DFT results

We ran HSE06 on an Ag<sub>Sn</sub> center in cassiterite (SnO<sub>2</sub>) and found that its ZPL (e⁻ capture at q = 0) is 1.44 eV, its relaxation energy E<sub>rel</sub> (electron capture, initial charge 0) is 0.87 eV, its mean phonon energy ħω for electron capture at q = 0 is 75 meV, its lower bound on the HR factor for electron capture at charge 0 is 11.6 and its classical ΔE<sub>b</sub> for nonradiative electron capture at charge 0 is 0.10 eV.
We ran r²SCAN with HSE06 band edges on a K<sub>Ba</sub> center in hexagonal BaGeTeO<sub>6</sub> [P-6c2, No. 188] and found that its ZPL (e⁻ capture at q = 0) is 3.78 eV, its relaxation energy E<sub>rel</sub> (electron capture, initial charge 0) is 1.26 eV, its mean phonon energy ħω for electron capture at q = 0 is 59 meV, its lower bound on the HR factor for electron capture at charge 0 is 21.4, its classical ΔE<sub>b</sub> for nonradiative electron capture at charge 0 is 1.27 eV and its photoluminescence peak energy for radiative recombination of a conduction-band electron with the defect in charge state 0 is 2.53 eV.
When Ta on Al's site in wurtzite AlN [P63mc] is calculated with HSE06, the ZPL (h⁺ capture at q = +1) is 3.31 eV, the relaxation energy E<sub>rel</sub> (hole capture, initial charge +1) is 0.80 eV, the average phonon energy for hole capture in charge state +1 is 86 meV, the lower bound on the HR factor for hole capture at charge +1 is 9.3, the ΔE<sub>b</sub> (classical, nonradiative hole capture, q = +1) is 1.95 eV and the peak emission energy E<sub>em</sub> for hole capture at charge +1 (if radiative) is 2.50 eV.
We ran r²SCAN with HSE06 band edges on a Zr<sub>Cu</sub> center in orthorhombic CuInZrSe<sub>3</sub> [Cmcm, No. 63] (remark: further charges may be stable) and found that its ZPL (h⁺ capture at q = +2) is 0.55 eV, its relaxation energy E<sub>rel</sub> (hole capture, initial charge +2) is 0.28 eV, its average phonon energy for hole capture in charge state +2 is 26 meV and its ΔE<sub>b</sub> (classical, nonradiative hole capture, q = +2) is 0.07 eV.
We ran r²SCAN with HSE06 band edges on interstitial Y in YWN3 [C2/c] (remark: further charges may be stable) and found that its ZPL (h⁺ capture at q = +2) is 2.28 eV, its relaxation energy E<sub>rel</sub> (hole capture, initial charge +2) is 0.51 eV, its peak emission energy E<sub>em</sub> for hole capture at charge +2 (if radiative) is 1.78 eV and its emission bandwidth at 300 K for hole capture by a center of charge +2 is 0.44 eV.
We ran HSE06 on a Ti<sub>Zn</sub> center in ZnSe and found that its ZPL (h⁺ capture at q = 0) is 1.40 eV, its relaxation energy E<sub>rel</sub> (hole capture, initial charge 0) is 0.30 eV, its average phonon energy for hole capture in charge state 0 is 25 meV, its lower bound on the HR factor for hole capture at charge 0 is 11.9, its ΔE<sub>b</sub> (classical, nonradiative hole capture, q = 0) is 1.02 eV and its peak emission energy E<sub>em</sub> for hole capture at charge 0 (if radiative) is 1.10 eV.
When a v<sub>Se</sub> center in wurtzite-stannite Cu<sub>2</sub>MgSiSe<sub>4</sub> (on the 2a site, fractional coordinates 0, 0.35, 0.89) is calculated with HSE06 (remark: further charges may be stable), the ZPL (e⁻ capture at q = +1) is 1.90 eV, the relaxation energy E<sub>rel</sub> (electron capture, initial charge +1) is 1.03 eV, the photoluminescence peak energy for radiative recombination of a conduction-band electron with the defect in charge state +1 is 0.87 eV and the PL FWHM (300 K, electron capture, initial charge +1) is 0.57 eV.
We ran r²SCAN with HSE06 band edges on a Cr<sub>Y</sub> center in hexagonal Y<sub>2</sub>O<sub>2</sub>S and found that its ZPL (e⁻ capture at q = 0) is 2.17 eV, its relaxation energy E<sub>rel</sub> (electron capture, initial charge 0) is 1.07 eV, its mean phonon energy ħω for electron capture at q = 0 is 54 meV, its lower bound on the HR factor for electron capture at charge 0 is 20.0, its classical ΔE<sub>b</sub> for nonradiative electron capture at charge 0 is 0.28 eV and its photoluminescence peak energy for radiative recombination of a conduction-band electron with the defect in charge state 0 is 1.10 eV.